When HgMn4PaS8 (R3m) is calculated with r2SCAN, the saturation magnetic polarisation Js is 0.35 T and the spin polarization P at the Fermi energy is 100 %.
Measurements on BAs (F-43m) find a refractive index of 3.29 (zincblende, 298 K). We ran r2SCAN on cubic boron arsenide and found that its largest component of the Pockels tensor is 0.50 pm/V, its largest EO figure of merit n³r is 14.1 pm/V, its maximum n³r/ε with ε along the applied field is 1.51 pm/V and its optical refractive index is 3.053.
When SrCd₂PtPb (I4mm) is calculated with MACE-MPA-0 (machine-learned potential), the softest optical mode frequency at q = 0 (negative if unstable) is 48.01 1/cm.
When YLuN₂ (P3̄m1) ((0001) biaxial strain, ε∥ = +2.4%, ε⊥ = 0) is calculated with HSE06, the computed lowest direct bandgap is 1.681 eV, the total energy per atom referenced to zero strain is 22.14 meV per atom and the mean in-plane stress (negative in compression) is 9.791 GPa.
Measurements on PdSe (P42/mbc) find a = 11.565, c = 6.998 Å. We ran PBE0 on palladium(II) selenide (P4₂/mbc) and found that its lattice parameter along the a axis is 11.630 Å and its c is 7.069 Å.
When Ba₂RuHgN (P4/mmm) is calculated with BEEF-vdW, the heat of formation is -0.4 eV per atom.
When the MoSb₂S (100) surface (C2/m) (top layer S, then Sb) is calculated with r2SCAN, the workfunction is 5.3 eV.
When a Zr₃Te (100) [I4̄]/magnesium oxide (100) [Fm3̄m] stack is calculated with r²SCAN+rVV10 with HSE06 band edges (remark: this method failed a lab check: a barrier's change between two metals on one substrate), the Schottky barrier Φp is 4.93 eV.
We ran r²SCAN with HSE06 band edges on Mg_Y in xenotime yttrium phosphate (remark: further charges may be stable) and found that its photoluminescence linewidth at 300 K for recombination of a conduction-band electron with the defect in charge state 0 is 0.80 eV.
We ran r2SCAN on a neutral In-on-Ga antisite (site 3 of 3) in InGaAsSb (Pmm2) (24-atom cell, from the pure elements) and found that its formation energy E_f is 0.0 eV.
When CaPbGa₄O₈ (Imm2) is calculated with HSE06, the computed VBM–CBM gap is 4.8 eV.
We ran r2SCAN on YRuBN (P4/nmm) and found that its CIELAB lightness is 74, its colour parameter a* is 4, its b* value is 7 and its C* value in CIELAB color space is 8.
We ran MS2 on L21 Ni₂VGa and found that its heat of formation is -0.3 eV per atom.
When HfPd₁₂Au₆ (R3̄) is calculated with r2SCAN, the Hf 5d electron count per atom (filled states) is 2.5, the occupied Hf 5d band centre relative to EF is -3.20 eV, the Pd 4d electron count per atom (filled states) is 9.4, the occupied Pd 4d band centre relative to EF is -2.34 eV, the Au 5d electron count per atom (filled states) is 9.7 and the occupied Au 5d band centre relative to EF is -4.08 eV.
We ran HSE06 on AgSnGaF₆ (P312) (at 15 gigapascals) and found that its computed lowest direct bandgap is 3.574 eV.
When MgTaNbO₆ (P3̄1c) is calculated with r2SCAN, the modulus of rigidity is 69.7 GPa, the Young's modulus (Y) is 179 GPa, the Poisson's ratio σ is 0.28, the density ρ is 6.25 g/cc, the hydrostatic bulk modulus is 125 GPa and the elastic anisotropy (universal index) is 0.77.
Experimentally, LaIrGe (I41md) has a superconducting temperature of 1.64 K (tI12 (LaPtSi)). We ran r2SCAN on LaIrGe (I41md) and found that its λe-ph is 0.37, its percentage of the electron-phonon coupling constant λ from the three lowest branches is 36 %, its SC transition temperature (Tc) is 0.00 K, its superconducting critical temperature Tc (anisotropic calculation) is 0.00 K, its renormalized Sommerfeld coefficient γ0(1 + λep) is 3.0 mJ/(K² mol of formula units) and its D(EF) including both spins is 0.31 per eV per atom.
When ZrTe₂S (P2₁/m) is calculated with r²SCAN+rVV10, the C44 is 18.6 GPa, the C55 is 8.3 GPa, the C66 is 10.6 GPa, the C15 is 1.6 GPa, the C25 is -3.8 GPa and the C35 is 0.9 GPa.
When the TaNi₃ (010) [Pmmn]/LaGa₂ (101̄2) [P6/mmm] interface is calculated with r²SCAN+rVV10, the ideal work of separation is 3.65 J m-2, the closest atomic contact across the interface is 2.35 Å and the contact potential difference V_CPD is 2.14 eV.
When a randomly substituted solid solution of CuSc₀.₅In₀.₅O₂ (R3̄m) is calculated with HSE06, the computed Eg (with SOC) is 2.64 eV, the smallest direct gap among the calculated k-points is 4.09 eV and the computed bowing constant of the band gap is 0.97 eV.
When RhPdCu (P4/nmm) is calculated with r2SCAN, the EFG Vzz (Rh) is -1.72 ×10²¹ V/m², the quadrupole asymmetry parameter for rhodium is 0.00, the EFG Vzz (Pd) is -1.26 ×10²¹ V/m², the quadrupole asymmetry parameter for palladium is 0.00, the magnitude of e²qQ/h at the Pd site is 20.1 MHz and the highest Pd NQR frequency is 6.03 MHz.
When Rb3NaNp3S8 (R-3m) is calculated with r²SCAN+rVV10, the nearest-neighbour Np–S distance is 2.68 Å, the nearest-neighbour Na–S distance is 2.87 Å and the nearest-neighbour Rb–S distance is 3.28 Å.
When NaIrS₂ (P3̄m1) is calculated with PET-OMAD-S (machine-learned potential), the heat of formation is -0.8 eV per atom.
When F on O's site next to interstitial H in cubic Sc2O3 (Ia-3) is calculated with r2SCAN, the pairing energy (F_O¹⁺ + Hᵢ¹⁺ -> (F_O-Hᵢ)²⁺, positive = bound) is -0.17 eV, the pairing energy (F_O¹⁺ + Hᵢ¹⁻ -> (F_O-Hᵢ)⁰, positive = bound) is 0.41 eV, the pairing energy (F_O⁰ + Hᵢ¹⁻ -> (F_O-Hᵢ)¹⁻, positive = bound) is 0.20 eV and the pairing energy (F_O¹⁻ + Hᵢ¹⁻ -> (F_O-Hᵢ)²⁻, positive = bound) is -0.04 eV.